Calculated properties

TiAu4Zn (C2/m) was studied in r²SCAN, where its bare Drude plasma energy equals 4.16 eV, its lowest principal unscreened plasma frequency equals 3.19 eV, its lowest bulk plasmon energy equals 10.84 eV, its solar-weighted absorptance of an optically thick sample equals 46 %, its light transmittance τv of a 10 nm layer equals 23 % and its width of the hyperbolic region equals 0.00 eV.
Within HSE, Na3MnIn3Br8 (R-3m) is found to have a calculated min. direct gap of 3.13 eV.
Within r²SCAN+rVV10, C10H12AgF3N2O2 (P-1) is found to have a formation enthalpy of -0.44 eV atom⁻¹.
LaCoSb2(101) (P4/nmm) was studied in r²SCAN+rVV10, where its electron work function equals 4.33 eV.
Within r²SCAN, Hf5MoN6 (C2/m) is found to have a light transmittance τv of a 10 nm layer of 22 %, a width of the hyperbolic region of 0.25 eV and an interband ε2 averaged over 800–2500 nm of 19.
NaCmBr4 (P-1) was studied in r²SCAN+rVV10 shifted to the HSE06 gap, where its direct absorption onset at α = 1 μm⁻¹ equals 5.04 eV, its calculated onset–gap separation (E_onset − E_gap) equals 0.22 eV, its direct absorption onset at α = 10 μm⁻¹ equals 5.20 eV, its direct optical absorption coefficient α at λ = 589 nm equals 0.00 per μm and its ideal PCE at 0.5 μm absorber thickness (direct transitions only) equals 0.0 %.
YZr4N4 (I4/m) was studied in r²SCAN, where its minimal coincident interface area with diamond(001) within 2% mismatch equals 57 Å² and its in-plane strain ε at the optimal simple epitaxial match with diamond(001) equals 10.1 %.
Within r²SCAN, La2(CN2)NCl (Cmmm) is found to have a formation energy relative to the convex hull of 0.0 meV per atom, a cohesive energy of 6.05 eV atom⁻¹ and a crystallographic density Dx of 4.77 g/cc.
La3Ti4O12 (Pnma) was studied in r²SCAN+U, where its n-type DOS effective mass equals 3.4 m0, its conduction-band effective DOS at 300 K equals 1.6e+20 cm⁻³, its energy separation to the next conduction band of the same spin equals 0.00 eV, its energy separation to the opposite-spin conduction band minimum equals 0.11 eV, its hole effective mass equals 1.2 m0 and its mdh* equals 4.7 m0.
Within r²SCAN+rVV10, I-42d SiO2(110) on P-3m1 Ge2As2Te5(0001) is found to have a shortest nearest-neighbor distance across the interface of 2.39 Å.
Within r²SCAN+rVV10, C5H5ClCuN3O2 (P21/c) is found to have a formation energy relative to the convex hull of 350 meV per atom, a cohesive energy of 4.65 eV atom⁻¹ and a crystallographic density Dx of 2.19 g/cc.
Mn2AlCr3Se8 (R-3m) (at 300 K) was studied in r²SCAN, where its lattice contribution to the thermal conductivity along a within one grain of size 100 nm equals 4.8 W/mK, its κL along b in a single 100 nm grain equals 4.8 W/mK and its single-grain lattice thermal conductivity κl (c axis, 100 nm grain) equals 4.7 W/mK.
Within r²SCAN+rVV10, Cs2PaI2Br4 (C2/m) is found to have a magnetic moment at the Pa site of 0.97 Bohr magnetons.
V5Ir4Pt (P4/mmm) was studied in r²SCAN, where its unit-cell edge length a equals 2.727 Å, its c equals 18.46 Å, its crystallographic density Dx equals 14.75 g/cc, its mean nearest-neighbour (NN) spacing equals 2.656 Å and its minimum interatomic distance equals 2.640 Å.
A Ga-for-Ti substitution (Ga_Ti) in Al4TiO8 (C2/m) was studied in r²SCAN with HSE06 band edges (remark: further charges may be stable), where its no-phonon line energy for electron trapping by the defect in charge state 0 equals 2.57 eV, its structural relaxation energy after a defect of charge 0 captures an electron equals 1.32 eV, its ⟨ħω⟩ (e⁻ capture, initial q = 0) equals 70 meV, its HR factor S, lower limit (e⁻ capture, charge state 0) equals 18.8, its classical NMP barrier (e⁻ capture, initial charge state 0) equals 0.30 eV and its photoluminescence peak energy for radiative recombination of a conduction-band electron with the defect in charge state 0 equals 1.26 eV.
BaYZn2 (P4/mmm) was studied in r²SCAN, where its Ba 5p electron count per atom (filled states) equals 6.0, its mean energy of the filled barium 5p states measured from the Fermi level equals -14.12 eV, its Y 4d electron count per atom (filled states) equals 2.7, its mean energy of the filled yttrium 4d states measured from the Fermi level equals -1.62 eV, its Zn 3d electron count per atom (filled states) equals 10 and its mean energy of the filled zinc 3d states measured from the Fermi level equals -7.18 eV.
Sb vacancy in SbAsTeSe2 (R3m) (in the growth that favours it most) was studied in r²SCAN+rVV10 with HSE06 band edges, where its defect formation energy at mid-gap equals -0.17 eV.
NaVNiAs2 (I-4m2) was studied in PBEsol+DMFT, where its largest screened d-shell local moment in the paramagnetic phase equals 0.331 Bohr magnetons, its largest instantaneous d-shell magnetic moment equals 1.925 Bohr magnetons and its quasiparticle mass renormalization equals 1.368.
Within r²SCAN, Eu2GeS4 (P21) is found to have a formation energy relative to the convex hull of 0.0 meV per atom, a cohesive energy of 4.46 eV atom⁻¹ and a crystallographic density Dx of 4.87 g/cc. Experiment gives it a density of 4.889 g/cm³ (α, monoclinic, 298 K, calculated from X-ray cell).
Electron carriers in TeSeO (P21/m) was studied in HSE06 with spin–orbit coupling, where its S (900 K, doping 1e+18 cm⁻³) equals -616 μV/K, its S (900 K, doping 1e+19 cm⁻³) equals -420 μV/K, its S (900 K, doping 1e+20 cm⁻³) equals -235 μV/K and its S (900 K, doping 1e+21 cm⁻³) equals -111 μV/K.
Fr2OsCl6 (Fm-3m) was studied in r²SCAN+rVV10, where its formation energy relative to the convex hull equals 0.0 meV per atom and its crystallographic density Dx equals 5.18 g/cc.
Within r²SCAN, SrMg2CrH8 (P-3m1) is found to have a magnitude of the Mg quadrupole coupling constant of 4.34 MHz, a Mg NQR frequency ν_NQR (highest line) of 1.30 MHz, a Vzz at the Cr nucleus of 1.70 ×10²¹ V/m², a chromium electric field gradient (EFG) asymmetry parameter of 0.00, a magnitude of the Cr quadrupole coupling constant of 6.17 MHz and a Cr NQR frequency ν_NQR (highest line) of 3.09 MHz.
YBi2O4Cl (P4/mmm) (at 600 K) was studied in r²SCAN, where its median phonon MFP for thermal transport equals 12 nm, its median group velocity of heat-carrying phonons equals 2.3 km/s and its median phonon lifetime (heat-carrying modes) equals 5.2 ps.
Within r²SCAN, RuPb2 (I4/mcm) (at 1.5 GPa) is found to have a unit-cell edge length a of 6.612 Å, a c of 5.900 Å, a crystallographic density Dx of 13.27 g/cc, a mean nearest-neighbour (NN) spacing of 2.874 Å, a shortest Ru–X distance (X in the first shell) of 2.874 Å and a distance from ruthenium to the furthest atom in its first coordination sphere of 2.950 Å.
Within r²SCAN, L12 PtNi3 (Pm-3m) (+1% biaxial strain in the (110) plane) is found to have a cell volume per atom of 12.0 Å3/atom.
cesium niobate (CsNbO3) (R3m) was studied in r²SCAN, where its crystallographic density Dx equals 5.910 g/cc, its mean nearest-neighbour (NN) spacing equals 2.067 Å, its unit-cell edge length a equals 5.998 Å, its c equals 7.407 Å and its mean distance d_avg of the 12 nearest atoms from the Cs site equals 3.014 Å.
Within r²SCAN+rVV10, Li2CaPuCl8 (P-1) is found to have a μ0M of 0.15 T.
weberite-type Dy3TaO7 (C2221) was studied in r²SCAN, where its vibrational free energy at 50 K equals 60 meV per atom, its vibrational free energy at 100 K equals 58 meV per atom, its vibrational free energy at 200 K equals 47 meV per atom, its vibrational free energy at 298 K equals 28 meV per atom, its vibrational free energy at 600 K equals -68 meV per atom and its vibrational free energy at 1000 K equals -251 meV per atom.
Within r²SCAN+rVV10, Ag3GeS4 (I-42m) is found to have a net magnetization of 0.00 Bohr magnetons per atom.
Within r²SCAN, LaIrCu (P-6m2) is found to have a cell volume per atom of 21.1 Å3/atom.
Within r²SCAN, Ba4OF6 (P42/nmc) is found to have a Frohlich constant for electrons of 3.90, a conduction-band polaron binding energy of 181 meV, a conduction-band polaron mass of 1.4 m0 and an averaged LO-phonon energy ELO of 44 meV.
Within r²SCAN shifted to the HSE06 gap, LaInTeO6 (P-31c) is found to have a direct absorption onset at α = 1 μm⁻¹ of 5.30 eV, a calculated onset–gap separation (E_onset − E_gap) of 0.53 eV, a direct absorption onset at α = 10 μm⁻¹ of 5.78 eV, a direct optical absorption coefficient α at λ = 589 nm of 0.00 per μm and an ideal PCE at 0.5 μm absorber thickness (direct transitions only) of 0.0 %.